Task: estimate the r²SCAN+U result for Gd5Mo2O12 (space group P1).
Answer: E_hull 0.0 meV/atom and mass density 7.43 g/cm3

Task: estimate the r²SCAN result for CuGaSiSe4 (space group I-4).
Answer: E_hull 8 meV/atom, cohesive energy 3.62 eV/atom and mass density 4.86 g/cm3
Experimentally, CuGaSiSe4 (tetragonal) has a density of 4.74 g/cm³.

Task: estimate the r²SCAN+rVV10 result for K2PdTe2 (space group Immm).
Answer: E_hull 0.0 meV/atom, cohesive energy 3.19 eV/atom, mass density 4.58 g/cm3 and heat of formation with spin-orbit effects included -0.921 eV/atom

Q: What does r²SCAN+rVV10 give for Tl2LaYSe4 (space group P2/m)?
A: The E_hull is 9 meV/atom, the cohesive energy is 4.63 eV/atom, the mass density is 6.56 g/cm3 and the heat of formation with spin-orbit effects included is -1.580 eV/atom.

Q: What does r²SCAN+U give for Rb4CaPu3O12 (space group Im-3m)?
A: The E_hull is 0.0 meV/atom and the mass density is 6.78 g/cm3.

Task: estimate the r²SCAN result for TlAtO3 (space group R3m).
Answer: E_hull 10 meV/atom, mass density 8.78 g/cm3 and heat of formation with spin-orbit effects included -0.406 eV/atom

Q: What does r²SCAN+rVV10 give for Cs3K2AgSb2 (space group R-3m)?
A: The E_hull is 0.0 meV/atom, the cohesive energy is 2.18 eV/atom, the mass density is 4.25 g/cm3 and the heat of formation with spin-orbit effects included is -0.564 eV/atom.

Task: estimate the r²SCAN result for EuTi(BO3)2 (space group R-3).
Answer: E_hull 6 meV/atom, cohesive energy 6.66 eV/atom and mass density 4.75 g/cm3

Task: estimate the r²SCAN+rVV10 result for C4H8ClLiO2 (space group P2_12_12_1).
Answer: E_hull 194 meV/atom, cohesive energy 4.20 eV/atom and mass density 1.44 g/cm3

Q: What does r²SCAN+U give for K2NiTeO6 (space group R3)?
A: The E_hull is 61 meV/atom, the mass density is 4.30 g/cm3 and the heat of formation with spin-orbit effects included is -1.349 eV/atom.

Task: estimate the r²SCAN+U result for CaMnGe2O6 (space group C2/c).
Answer: E_hull 0.0 meV/atom and mass density 4.50 g/cm3

Q: What does r²SCAN give for Bi2InS4F (space group C2/m)?
A: The E_hull is 65 meV/atom, the cohesive energy is 3.29 eV/atom, the mass density is 6.03 g/cm3 and the heat of formation with spin-orbit effects included is -0.755 eV/atom.

Task: estimate the r²SCAN+U+rVV10 result for MnBr2·4H2O (space group P2_1/c).
Answer: E_hull 0.0 meV/atom and mass density 2.83 g/cm3

Task: estimate the r²SCAN result for FrPt(SO4)2 (space group P-1).
Answer: E_hull 4 meV/atom, mass density 5.12 g/cm3 and heat of formation with spin-orbit effects included -1.336 eV/atom

Q: What does r²SCAN+rVV10 give for C28H29NO5 (space group P1)?
A: The E_hull is 205 meV/atom, the cohesive energy is 4.96 eV/atom and the mass density is 1.37 g/cm3.

Q: What does r²SCAN+U+rVV10 give for CdMn2Br6 (space group P-31m)?
A: The E_hull is 2 meV/atom and the mass density is 4.70 g/cm3.

Task: estimate the r²SCAN+rVV10 result for CsAgGa2I8 (space group P-3).
Answer: E_hull 2 meV/atom, cohesive energy 2.56 eV/atom, mass density 4.91 g/cm3 and heat of formation with spin-orbit effects included -0.746 eV/atom

Task: estimate the r²SCAN+rVV10 result for MgAl2Te2Se2 (space group C2).
Answer: E_hull 14 meV/atom, cohesive energy 3.72 eV/atom, mass density 4.07 g/cm3 and heat of formation with spin-orbit effects included -0.899 eV/atom

Q: What does r²SCAN give for ZrF4 (space group P21/c)?
A: The E_hull is 0.0 meV/atom, the cohesive energy is 5.89 eV/atom and the mass density is 4.62 g/cm3.
As measured, ZrF4 (C2/c) has a cohesive energy of 5.85 eV per atom (heats of formation). As measured, ZrF4 (monoclinic, C2/c) has a density of 4.6 g/cm³ (single crystal).

Task: estimate the r²SCAN+rVV10 result for Sc7PBr12 (space group R-3).
Answer: E_hull 0.0 meV/atom, cohesive energy 4.37 eV/atom and mass density 4.24 g/cm3

Task: estimate the r²SCAN+rVV10 result for Tl2CeNpSe4 (space group P2/m).
Answer: E_hull 0.0 meV/atom, cohesive energy 4.57 eV/atom and mass density 7.49 g/cm3

Task: estimate the r²SCAN result for farringtonite (Mg3(PO4)2).
Answer: E_hull 0.0 meV/atom, cohesive energy 5.52 eV/atom and mass density 2.76 g/cm3
As measured, Mg3(PO4)2 (P21/c) has a density of 2.76 g/cm³ (farringtonite, calculated X-ray density).

Task: estimate the r²SCAN+rVV10 result for Na3Ba2PaTe6 (space group C2/m).
Answer: E_hull 21 meV/atom, cohesive energy 3.91 eV/atom, mass density 5.18 g/cm3 and heat of formation with spin-orbit effects included -1.435 eV/atom

Task: estimate the r²SCAN result for La4Au3O4Cl (space group Amm2).
Answer: E_hull 30 meV/atom, cohesive energy 5.87 eV/atom, mass density 8.35 g/cm3 and heat of formation with spin-orbit effects included -2.632 eV/atom